* SrAgF$_{4}$ in #12: r2SCAN vibrational entropy at 50 K 18.0 J/(mol K), vibrational entropy at 100 K 55.2 J/(mol K), vibrational entropy at 200 K 123.6 J/(mol K), vibrational entropy at 298 K 174.6 J/(mol K), vibrational entropy at 600 K 273.0 J/(mol K), vibrational entropy at 1000 K 348.0 J/(mol K)
* W$_{2}$V$_{2}$S$_{5}$Te$_{3}$ in #6, (100) in-plane biaxial strain of -2.25%: PBEsol+DMFT electronic specific heat coefficient 20.71 mJ/(mol K²)
* Pd-doped AuAl (Pd on 5/12 Au sites): r2SCAN reaction volume change ΔV/V$_{0}$ (elements → compound) 1.26 %, enthalpy of formation -0.584 eV/atom, energy above the convex hull of competing phases 0.041 eV/atom
* Cu2BeSiSe4 in I-42m: r2SCAN vibrational entropy at 50 K 28.0 J/(mol K), vibrational entropy at 100 K 84.0 J/(mol K), vibrational entropy at 200 K 179.2 J/(mol K), vibrational entropy at 298 K 247.2 J/(mol K), vibrational entropy at 600 K 379.2 J/(mol K), vibrational entropy at 1000 K 479.2 J/(mol K)
* Y$_{2}$RuO$_{6}$ in #14: r2SCAN isochoric molar heat capacity at 50 K 27.9 J/(mol K), isochoric molar heat capacity at 100 K 71.1 J/(mol K), isochoric molar heat capacity at 200 K 137.7 J/(mol K), isochoric molar heat capacity at 298 K 173.7 J/(mol K), isochoric molar heat capacity at 600 K 208.8 J/(mol K), isochoric molar heat capacity at 1000 K 218.7 J/(mol K)
* Sr$_{3}$CaCu$_{2}$O$_{6}$ in #8: r2SCAN isochoric molar heat capacity at 50 K 40 J/(mol K), isochoric molar heat capacity at 100 K 121 J/(mol K), isochoric molar heat capacity at 200 K 217 J/(mol K), isochoric molar heat capacity at 298 K 254 J/(mol K), isochoric molar heat capacity at 600 K 287 J/(mol K), isochoric molar heat capacity at 1000 K 295 J/(mol K)
* Pt$_{4}$NiCu$_{3}$ in #123: PBEsol+DMFT electronic specific heat coefficient 35.712 mJ/(mol K²)
* PtS$_{2}$O$_{6}$F$_{2}$ in #147: r2SCAN+rVV10 isochoric molar heat capacity at 50 K 54 J/(mol K), isochoric molar heat capacity at 100 K 97 J/(mol K), isochoric molar heat capacity at 200 K 148 J/(mol K), isochoric molar heat capacity at 298 K 183 J/(mol K), isochoric molar heat capacity at 600 K 236 J/(mol K), isochoric molar heat capacity at 1000 K 258 J/(mol K)